Calculated properties

crystal; symmetry; case; method; remark; result; experiment
Zn₇Ni₄Y₃; C2/m; -; r²SCAN; -; "convex hull distance ΔE_hull 36 meV atom⁻¹; cohesive energy 3.33 eV/atom; density of states at the Fermi energy 0.50 per eV per atom; bare electronic specific heat coefficient γ 16.7 mJ/(mol K²); volumetric mass density 7.07 g/cc"; -
Pd₄Te; P4̄2₁c; (0 0 1) facet, 5.7 Å slab; PBEsol+DMFT; -; electronic heat capacity coefficient 8.555 mJ/(mol K²); -
WCoP₂; P6₃/mmc; (112̄0) facet, 8.2 Å slab; PBEsol+DMFT; -; electronic heat capacity coefficient 7.924 mJ/(mol K²); -
Ga₃V₄Sc₂C₃; C2/c; -; r²SCAN; -; "convex hull distance ΔE_hull 0.0 meV atom⁻¹; cohesive energy 5.53 eV/atom; density of states at the Fermi energy 0.55 per eV per atom; bare electronic specific heat coefficient γ 15.4 mJ/(mol K²); volumetric mass density 5.74 g/cc"; -
Ru₄Hf₃P₄; Immm; -; r²SCAN; -; "convex hull distance ΔE_hull 66 meV atom⁻¹; cohesive energy 6.25 eV/atom; density of states at the Fermi energy 0.41 per eV per atom; bare electronic specific heat coefficient γ 10.7 mJ/(mol K²); volumetric mass density 10.85 g/cc; formation enthalpy with spin-orbit coupling -0.996 eV/atom"; -
Ti3GeN2; P63/mmc; -; r²SCAN; -; "convex hull distance ΔE_hull 22 meV atom⁻¹; cohesive energy 6.09 eV/atom; density of states at the Fermi energy 0.42 per eV per atom; bare electronic specific heat coefficient γ 6.00 mJ/(mol K²); volumetric mass density 5.83 g/cc"; -
Ag₄Sr₃Si₂; C2/m; -; r²SCAN; -; "convex hull distance ΔE_hull 70 meV atom⁻¹; cohesive energy 3.24 eV/atom; density of states at the Fermi energy 0.42 per eV per atom; bare electronic specific heat coefficient γ 8.91 mJ/(mol K²); volumetric mass density 5.37 g/cc"; -
Ta₄Ag₂O₁₁; R3̄c; -; a learned potential, harmonic, on a structure that the potential relaxed and DFT didn't; -; "MLIP ratio of the top to the bottom of the first phonon gap (1 if gapless) 1.05; ZPE (MLIP) 64.0 meV atom⁻¹; vibrational entropy at 298 K from a machine-learning potential 401 J/(mol K)"; -
Nb₂TaGe₆; C222; -; PBEsol+DMFT; -; electronic heat capacity coefficient 10.998 mJ/(mol K²); -
WLa₂O₆; P2₁2₁2₁; -; r²SCAN; -; "vibrational entropy at 50 K 18.9 J/(mol K); vibrational entropy at 100 K 61.2 J/(mol K); vibrational entropy at 200 K 140.4 J/(mol K); vibrational entropy at 298 K 205.2 J/(mol K); vibrational entropy at 600 K 342.0 J/(mol K); vibrational entropy at 1000 K 451.8 J/(mol K)"; WLa2O6 (phase not stated): standard entropy = 192 J/(mol K)
Ni₁₆RuCo; C2/m; -; PBEsol+DMFT; -; electronic heat capacity coefficient 293.4 mJ/(mol K²); -
amorphous Ti68La32 oxide; -; -; r2SCAN+rVV10; a learned potential made the glass; "S_vib(300 K) 2.36 k_B per atom; zero-point energy 68.3 meV atom⁻¹"; -
amorphous Ge13Se57S30; -; -; r2SCAN+rVV10; a learned potential made the glass; "S_vib(300 K) 4.69 k_B per atom; zero-point energy 31.9 meV atom⁻¹"; -
ZnNi₄Sc; F4̄3m; under biaxial strain of -0.75% in the (001) plane; PBEsol+DMFT; -; electronic heat capacity coefficient 12.180 mJ/(mol K²); -
Hf₂VS₃Se₃; P3m1; -; PBEsol+DMFT; -; electronic heat capacity coefficient 28.098 mJ/(mol K²); -
Bi₃TlF₁₀; Fm3̄m; -; r²SCAN; -; "molar heat capacity at constant volume at 50 K 104 J/(mol K); molar heat capacity at constant volume at 100 K 209 J/(mol K); molar heat capacity at constant volume at 200 K 295 J/(mol K); molar heat capacity at constant volume at 298 K 322 J/(mol K); molar heat capacity at constant volume at 600 K 342 J/(mol K); molar heat capacity at constant volume at 1000 K 347 J/(mol K)"; -
Rb4Mg3H10; Cmce; -; r²SCAN; -; "vibrational entropy at 50 K 53 J/(mol K); vibrational entropy at 100 K 126 J/(mol K); vibrational entropy at 200 K 238 J/(mol K); vibrational entropy at 298 K 326 J/(mol K); vibrational entropy at 600 K 539 J/(mol K); vibrational entropy at 1000 K 731 J/(mol K)"; -
MoCu₂Se₄; P4̄2m; -; r2SCAN+rVV10; -; "molar heat capacity at constant volume at 50 K 57.4 J/(mol K); molar heat capacity at constant volume at 100 K 110.6 J/(mol K); molar heat capacity at constant volume at 200 K 151.2 J/(mol K); molar heat capacity at constant volume at 298 K 163.1 J/(mol K); molar heat capacity at constant volume at 600 K 171.5 J/(mol K); molar heat capacity at constant volume at 1000 K 173.6 J/(mol K)"; -
Hf₄C₃P; R3̄m; -; r²SCAN; -; "convex hull distance ΔE_hull 21 meV atom⁻¹; cohesive energy 7.61 eV/atom; density of states at the Fermi energy 0.13 per eV per atom; bare electronic specific heat coefficient γ 2.48 mJ/(mol K²); volumetric mass density 11.77 g/cc; formation enthalpy with spin-orbit coupling -1.152 eV/atom"; -
Ga₆PdSr; P4/mmm; -; r²SCAN; -; "convex hull distance ΔE_hull 0.0 meV atom⁻¹; cohesive energy 3.35 eV/atom; density of states at the Fermi energy 0.26 per eV per atom; bare electronic specific heat coefficient γ 4.88 mJ/(mol K²); volumetric mass density 6.56 g/cc"; -
Y₂NaSe₃; Immm; -; r²SCAN; -; "convex hull distance ΔE_hull 9 meV atom⁻¹; cohesive energy 4.81 eV/atom; density of states at the Fermi energy 0.30 per eV per atom; bare electronic specific heat coefficient γ 4.26 mJ/(mol K²); volumetric mass density 4.97 g/cc"; -
amorphous Ti–Si–N (55 at.% Ti, 20 at.% Si and 25 at.% N); -; -; r²SCAN; a learned potential made the glass; "DOS at EF 0.53 per eV per atom; unrenormalized Sommerfeld coefficient γ 1.6 ×10⁻⁴ k_B/K per atom"; -
Zn₂Mg₃Sc₂; Cmmm; -; r²SCAN; -; "convex hull distance ΔE_hull 39 meV atom⁻¹; cohesive energy 2.50 eV/atom; density of states at the Fermi energy 0.61 per eV per atom; bare electronic specific heat coefficient γ 10.01 mJ/(mol K²); volumetric mass density 3.38 g/cc"; -
CaBa₂Se₃; P3̄m1; -; r2SCAN+rVV10; -; "molar heat capacity at constant volume at 50 K 69.0 J/(mol K); molar heat capacity at constant volume at 100 K 118.8 J/(mol K); molar heat capacity at constant volume at 200 K 141.0 J/(mol K); molar heat capacity at constant volume at 298 K 145.8 J/(mol K); molar heat capacity at constant volume at 600 K 148.8 J/(mol K); molar heat capacity at constant volume at 1000 K 149.4 J/(mol K)"; -
amorphous SiBOx (Si:B = 82:18); -; -; r2SCAN+rVV10; "a learned potential made the glass; the cells have voids"; "S_vib(300 K) 1.68 k_B per atom; zero-point energy 109 meV atom⁻¹"; -
HfZr₂GeO₈; I4̄; -; r²SCAN; -; "mean linear thermal expansivity at room temperature 5.973 ppm/°C; Grüneisen constant γ at room temperature 1.413; constant-pressure heat capacity at room temperature 221.3 J/(mol K); 298.15 K entropy 205.1 J/(mol K)"; -
BiSc₂SbO₈; Cmmm; -; GGA-PBEsol; -; "frequency of the lowest Γ-point optical mode (negative values denote imaginary frequencies) 103.4 cm^-1; mean linear thermal expansivity at room temperature 4.193 ppm/°C; Grüneisen constant γ at room temperature 0.825; constant-pressure heat capacity at room temperature 230.2 J/(mol K); 298.15 K entropy 220.0 J/(mol K)"; -
ScYO₂Te; P2₁/m; -; r²SCAN; -; "molar heat capacity at constant volume at 50 K 24.5 J/(mol K); molar heat capacity at constant volume at 100 K 54.0 J/(mol K); molar heat capacity at constant volume at 200 K 89.0 J/(mol K); molar heat capacity at constant volume at 298 K 104.5 J/(mol K); molar heat capacity at constant volume at 600 K 119.0 J/(mol K); molar heat capacity at constant volume at 1000 K 122.5 J/(mol K)"; -
Y4AgAl; P4/mmm; -; r²SCAN; -; "convex hull distance ΔE_hull 36 meV atom⁻¹; cohesive energy 4.07 eV/atom; density of states at the Fermi energy 0.63 per eV per atom; bare electronic specific heat coefficient γ 8.88 mJ/(mol K²); volumetric mass density 5.03 g/cc"; -
BiSb; Pmma; -; r2SCAN+rVV10; -; "cohesive energy 2.66 eV/atom; density of states at the Fermi energy 0.09 per eV per atom; bare electronic specific heat coefficient γ 0.42 mJ/(mol K²); volumetric mass density 8.25 g/cc; formation enthalpy with spin-orbit coupling 0.021 eV/atom"; BiSb (R-3m): density = 8.392 g/cm³ (284.15 K, specific gravity of Bi-Sb alloy)
Cr₃Mo₃Si₂; R32; -; r²SCAN; -; "convex hull distance ΔE_hull 74 meV atom⁻¹; cohesive energy 4.78 eV/atom; density of states at the Fermi energy 0.53 per eV per atom; bare electronic specific heat coefficient γ 10.08 mJ/(mol K²); volumetric mass density 7.94 g/cc"; -
ZrRuRhSn; F-43m; -; r²SCAN; -; "convex hull distance ΔE_hull 62 meV atom⁻¹; cohesive energy 5.86 eV/atom; density of states at the Fermi energy 0.38 per eV per atom; bare electronic specific heat coefficient γ 3.56 mJ/(mol K²); volumetric mass density 10.14 g/cc; formation enthalpy with spin-orbit coupling -0.683 eV/atom"; -